Crystal	Symmetry	Case	Functional	Remark	Result
Ag3CuCl8	C2/m	-	r2SCAN+rVV10	-	net magnetization 0.00 μB per atom
Se1 Sr3 Te2	#164	-	r2SCAN+rVV10	-	square root of the c-axis mean-square displacement (MSD) of Sr at 298 K 0.104 Å; rms thermal displacement of Sr atoms normal to the c axis at 298 K 0.103 Å; square root of the c-axis mean-square displacement (MSD) of Te at 298 K 0.100 Å; rms thermal displacement of Te atoms normal to the c axis at 298 K 0.101 Å; square root of the c-axis mean-square displacement (MSD) of Se at 298 K 0.103 Å; rms thermal displacement of Se atoms normal to the c axis at 298 K 0.100 Å
C2 Cu1 Nb4 S1	#187	-	r²SCAN	-	N_4d(EF) of Nb in states/(eV·Nb atom) 0.42; N_3d(EF) of Cu in states/(eV·Cu atom) 0.094; N_2p(EF) of C in states/(eV·C atom) 0.049; N_3p(EF) of S in states/(eV·S atom) 0.079
Ga3 In1 Mg4	#123	-	r²SCAN	-	Ga 4p orbital occupancy per atom 2.7; occupied Ga 4p band center relative to the Fermi level -3.02 eV
Cu1 Ru5	#189	-	HSE06	-	bulk modulus B0 323 GPa
C5H12ClGaO	#14	-	r2SCAN+rVV10	-	ΔHf -0.40 eV per atom
(112) Ac1 Rh1 Si3 surface	#12	-	r²SCAN	-	workfunction 3.58 eV
RuPtCuAl	F-43m	-	PBEsol	-	frequency of the lowest Γ-point optical mode (negative values denote imaginary frequencies) 158.4 1/cm; electron-phonon interaction constant lambda 0.312; 300 K electron mean free path 5.777 nm
K3 Li1 Te6 U2	#12	-	r2SCAN+rVV10	-	N_6d(EF) of U in states/(eV·U atom) 0.061; N_5f(EF) of U in states/(eV·U atom) 0.98; N_5s(EF) of Te in states/(eV·Te atom) 0.004; N_5p(EF) of Te in states/(eV·Te atom) 0.070
As1 Ga2 In2 N3	#25	+2.4% equibiaxial strain in (010)	r²SCAN	-	average volume per atom 16.4 Å³/atom
amorphous Hf2Si2O5N2	-	interstitial C, mean over sites	HSE06	this method failed its lab check in oxides; a learned potential made the glass	(2-/0) thermodynamic transition level above the valence band edge 2.70 eV; (2-/0) thermodynamic transition level below the conduction band edge 1.69 eV; (2-/2+) thermodynamic transition level above the valence band edge 2.49 eV; (2-/2+) thermodynamic transition level below the conduction band edge 1.90 eV
Mn2Fe3Ge	I41/amd	-	r²SCAN	-	shear modulus 65.3 GPa; modulus of elasticity in tension 169 GPa; Poisson's ratio 0.29; density 7.84 g cm⁻³; K 134 GPa; universal anisotropy 3.3
Ag2 La5 Pd5	#12	-	r²SCAN	-	unscreened Drude plasma energy 2.74 eV; minimum unscreened plasma energy over polarizations 2.20 eV; lowest plasmon energy ħω_pl 10.20 eV; LSPR quality factor −ε′/ε″ (λ = 633 nm) 0.06; absorptance averaged over the solar spectrum in the opaque limit 46 %; visible light transmission (VLT) through a 10 nm film 35 %
N2 Pa1 Sb1 Th1	#107	-	r2SCAN shifted to the HSE06 gap + spin-orbit coupling	-	no(589 nm) 3.85; RI at 589 nm (along c) 4.12
K1 Li1 Se3 Th1	#63	-	r2SCAN+rVV10	-	m*_DOS (electrons) 0.91 m₀; electron effective density of states (Nc) at room temperature 2.2e+19 per cm³; gap to the next-higher conduction band 0.13 eV; mh* 2.0 m₀; hole DOS mass mdh 8.1 m₀; valence band effective density of states Nv at room temperature 5.8e+20 per cm³
Pb(001)/α-MoB-type WB(110) interface	-	-	r2SCAN+rVV10	-	interface separation energy 1.42 J/m2; work of adhesion (limited to the metal's work of cohesion) 0.93 J/m2; angle of contact 0 °; interfacial distance 2.18 Å